When a dilute Sb solute in CrNiP (Pnma) is calculated with DFT-r2SCAN (remark: it replaces P; with a chemical potential of -1.84 eV for the replaced atom), the heat of solution ΔH_sol from the pure element is 0.64 eV.
We ran r²SCAN+rVV10 on Tl₃Pb₂NpSe₆ (#12) and found that its formation energy relative to the convex hull is 21 meV per atom, its atomisation energy per atom is 3.67 eV/atom, its density is 8.08 g/cm^3 and its formation energy E_f calculated with spin–orbit coupling (SOC) is -0.735 eV/atom.
When the (110) surface plane of SrCa₃F₈ (#221) (SrCaF₄ termination above Ca₂F₄, from the bulk band edges) is calculated with DFT-r2SCAN, the conduction band minimum below the vacuum level is -0.4 eV.
We ran DFT-r2SCAN on RbLi₂VO₄ (#121) (constrained to the KLi₂VO₄ lattice) and found that its computed band gap is 4.0 eV.
We ran r²SCAN+rVV10 on Al₂Si₂O₅(OH)₄ (#1) and found that its elastic shear modulus is 28.7 GPa, its Young's modulus (Y) is 75.7 GPa, its Poisson's ratio (μ) is 0.32, its density is 2.65 g/cm^3, its incompressibility K is 64.1 GPa and its A^U is 8.3. Measurements on it find a shear modulus of 19.7 GPa (kaolinite), a Young's modulus of 51.97 GPa (kaolinite), a Poisson's ratio of 0.319 (kaolinite), a density of 2.6 g/cm³ (kaolinite, specific gravity) and a bulk modulus of 47.9 GPa (kaolinite).
When Rb₄OSe (#123) is calculated with DFT-HSE06, the computed direct band gap is 2.298 eV.
When AuAlS₂ (#122) is calculated with mBEEF, the hole effective mass (harmonic mean over directions) is 0.862 mₑ.
We ran DFT-HSE06 on RuTaO₄ (#109) and found that its magnitude of the largest Ru magnetic moment within atomic spheres is 0.62 Bohr magnetons.
When MnPd₄In₃ (#123) is calculated with DFT-r2SCAN, the wavelength of the dip in reflectivity is 540 nm and the reflectivity at the dip is 42 %.
We ran rVV10 on HfV₂O₄ (#141) and found that its maximum spin magnetic moment on a single atom is 2.083 Bohr magnetons.
When BaCr₂O₄ (#59) is calculated with r²SCAN+U, the mean αL (100 K) is 2.3 ppm/K, the mean αL (200 K) is 5.0 ppm/K, the mean αL (300 K) is 6.6 ppm/K, the mean αL (400 K) is 7.4 ppm/K, the mean αL (500 K) is 7.8 ppm/K and the mean αL (700 K) is 8.2 ppm/K.
We ran r²SCAN+rVV10 on CsLuS₂ (#166) (T/K = 300) and found that its cubic anharmonicity of the forces at classical thermal amplitudes as a percentage of the harmonic term is 20, its percent of heat-carrying phonon scattering due to four-phonon processes is 14 and its percent of lattice heat conduction due to interband phonon tunneling is 2.